Calculated properties

Ag2La2O2TeSe in P4mm (temperature: 300 K) was studied in DFT-r2SCAN, where its frequency below which heat is carried (50%) equals 96 cm-1 and its frequency below which heat is carried (90%) equals 359 cm-1.